First-principles data

A mercury monovacancy in monoclinic HgCd2S3 in Cc was studied in r²SCAN+rVV10 with HSE06 band edges (remark: further charges may be stable), where its no-phonon line energy for electron trapping by the defect in charge state -1 equals 0.83 eV, its relaxation energy E_rel (electron capture, initial charge -1) equals 0.48 eV, its average phonon energy for electron capture in charge state -1 equals 16 meV, its lower-bound Huang-Rhys factor for capture of an electron by the defect with charge -1 equals 29.8 and its classical activation energy for non-radiative electron capture by a centre of charge -1 equals 0.06 eV.
Nitrogen on the oxygen site in rhombohedral Mg3TeO6 in R-3 (18f site, fractional coordinates 0.03, 0.19, 0.88) was studied in r²SCAN with HSE06 band edges, where its ZPL for capture of a valence-band hole (initial charge state -1) equals 2.75 eV, its E_rel (h⁺ capture at q = -1) equals 1.15 eV, its mean phonon energy Eph for capture of a hole by the -1 charge state equals 61 meV, its lower limit on the Huang–Rhys factor for hole capture by a center of charge -1 equals 18.8, its classical hole capture barrier from the configuration coordinate diagram (initial charge -1) equals 0.55 eV and its vertical emission energy for radiative hole capture by the -1 state equals 1.60 eV.
The selenium self-interstitial in chalcopyrite CuGaSe2 was studied in DD-RSH-CAM, where its no-phonon line energy for electron trapping by the defect in charge state +1 equals 1.46 eV and its average phonon energy for electron capture in charge state +1 equals 20 meV.
Niobium on the titanium site in monoclinic Pb2Ti3O8 in C2/m (Wyckoff position 4h (0, 0.26, 0.5)) was studied in r²SCAN+rVV10 with HSE06 band edges, where its ZPL for capture of a valence-band hole (initial charge state 0) equals 2.16 eV.
Within r²SCAN with HSE06 band edges, a scandium monovacancy in trigonal AgScS2 in P-3m1 is found to have a no-phonon line energy for electron trapping by the defect in charge state +1 of 1.18 eV and a relaxation energy E_rel (electron capture, initial charge +1) of 1.51 eV.
Interstitial Ca in CaZr(SO4)3 in R3c was studied in r²SCAN with HSE06 band edges (remark: further charges may be stable), where its ZPL for capture of a valence-band hole (initial charge state +1) equals 4.38 eV, its E_rel (h⁺ capture at q = +1) equals 1.39 eV, its vertical emission energy for radiative hole capture by the +1 state equals 2.99 eV and its full width at half maximum of the emission band at room temperature for hole capture at charge +1 equals 0.84 eV.
V on Pb's site in alpha-PbO in P4/nmm was studied in r²SCAN+rVV10 with HSE06 band edges (remark: further charges may be stable), where its no-phonon line energy for electron trapping by the defect in charge state +2 equals 1.07 eV, its relaxation energy E_rel (electron capture, initial charge +2) equals 0.71 eV, its average phonon energy for electron capture in charge state +2 equals 52 meV, its lower-bound Huang-Rhys factor for capture of an electron by the defect with charge +2 equals 13.8 and its classical activation energy for non-radiative electron capture by a centre of charge +2 equals 0.04 eV.
Nitrogen on the selenium site in tetragonal MgBeSe2 in I-42d was studied in r²SCAN with HSE06 band edges (remark: further charges may be stable), where its no-phonon line energy for electron trapping by the defect in charge state 0 equals 2.78 eV, its relaxation energy E_rel (electron capture, initial charge 0) equals 0.88 eV, its average phonon energy for electron capture in charge state 0 equals 29 meV, its lower-bound Huang-Rhys factor for capture of an electron by the defect with charge 0 equals 30.0, its classical activation energy for non-radiative electron capture by a centre of charge 0 equals 1.03 eV and its emission peak energy for radiative electron capture in charge state 0 equals 1.90 eV.
Chlorine on the oxygen site in post-aragonite BaCO3 (Wyckoff position 4e at (0.25, 0.55, 0.63)) was studied in r²SCAN with HSE06 band edges (remark: further charges may be stable), where its ZPL for capture of a valence-band hole (initial charge state 0) equals 3.53 eV, its E_rel (h⁺ capture at q = 0) equals 2.35 eV, its mean phonon energy Eph for capture of a hole by the 0 charge state equals 72 meV, its lower limit on the Huang–Rhys factor for hole capture by a center of charge 0 equals 32.6, its classical hole capture barrier from the configuration coordinate diagram (initial charge 0) equals 0.15 eV and its vertical emission energy for radiative hole capture by the 0 state equals 1.18 eV.
Within r²SCAN with HSE06 band edges, B vacancy in BiBO3 in P21/c is found to have a no-phonon line energy for electron trapping by the defect in charge state -1 of 2.85 eV, a relaxation energy E_rel (electron capture, initial charge -1) of 2.65 eV, an average phonon energy for electron capture in charge state -1 of 31 meV, a lower-bound Huang-Rhys factor for capture of an electron by the defect with charge -1 of 86.2 and a classical activation energy for non-radiative electron capture by a centre of charge -1 of 0.00 eV.
Within r²SCAN with HSE06 band edges, Mg on Bi's site in BiMg2O2(PO4) in Pnma is found to have a no-phonon line energy for electron trapping by the defect in charge state 0 of 3.57 eV, a relaxation energy E_rel (electron capture, initial charge 0) of 1.11 eV, an average phonon energy for electron capture in charge state 0 of 59 meV, a lower-bound Huang-Rhys factor for capture of an electron by the defect with charge 0 of 18.7, a classical activation energy for non-radiative electron capture by a centre of charge 0 of 1.36 eV and an emission peak energy for radiative electron capture in charge state 0 of 2.46 eV.
A sulfur monovacancy in tetragonal AgCu2PS4 in I-42m was studied in r²SCAN with HSE06 band edges, where its ZPL for capture of a valence-band hole (initial charge state -2) equals 1.86 eV, its E_rel (h⁺ capture at q = -2) equals 0.36 eV, its mean phonon energy Eph for capture of a hole by the -2 charge state equals 17 meV, its classical hole capture barrier from the configuration coordinate diagram (initial charge -2) equals 1.59 eV, its vertical emission energy for radiative hole capture by the -2 state equals 1.50 eV and its full width at half maximum of the emission band at room temperature for hole capture at charge -2 equals 0.33 eV.
Within r²SCAN+rVV10 with HSE06 band edges, a potassium monovacancy in orthorhombic KF·2H2O in Pmc21 (remark: further charges may be stable) is found to have a no-phonon line energy for electron trapping by the defect in charge state 0 of 4.39 eV, a relaxation energy E_rel (electron capture, initial charge 0) of 1.89 eV, an average phonon energy for electron capture in charge state 0 of 201 meV, a classical activation energy for non-radiative electron capture by a centre of charge 0 of 0.82 eV, an emission peak energy for radiative electron capture in charge state 0 of 2.50 eV and an emission bandwidth at room temperature for electron capture by a center of charge 0 of 1.45 eV.
Neodymium on the cadmium site in cubic ordered Mg0.75Cd0.25Te in P-43m was studied in r²SCAN+rVV10 with HSE06 band edges (remark: further charges may be stable), where its ZPL for capture of a valence-band hole (initial charge state 0) equals 2.49 eV, its E_rel (h⁺ capture at q = 0) equals 0.20 eV, its mean phonon energy Eph for capture of a hole by the 0 charge state equals 28 meV, its lower limit on the Huang–Rhys factor for hole capture by a center of charge 0 equals 7.2, its classical hole capture barrier from the configuration coordinate diagram (initial charge 0) equals 6.53 eV and its vertical emission energy for radiative hole capture by the 0 state equals 2.29 eV.
Within r²SCAN with HSE06 band edges, a tin monovacancy in trigonal BiSnSbO6 in P-31c (remark: further charges may be stable) is found to have a no-phonon line energy for electron trapping by the defect in charge state -3 of 2.46 eV, a relaxation energy E_rel (electron capture, initial charge -3) of 1.28 eV, an average phonon energy for electron capture in charge state -3 of 43 meV, a lower-bound Huang-Rhys factor for capture of an electron by the defect with charge -3 of 29.9, a classical activation energy for non-radiative electron capture by a centre of charge -3 of 0.27 eV and an emission peak energy for radiative electron capture in charge state -3 of 1.17 eV.
Antisite oxygen on the fluorine sublattice in trigonal BiB2O4F in P32 was studied in r²SCAN with HSE06 band edges, where its no-phonon line energy for electron trapping by the defect in charge state 0 equals 4.29 eV, its relaxation energy E_rel (electron capture, initial charge 0) equals 1.61 eV, its average phonon energy for electron capture in charge state 0 equals 73 meV, its emission peak energy for radiative electron capture in charge state 0 equals 2.68 eV and its emission bandwidth at room temperature for electron capture by a center of charge 0 equals 0.86 eV.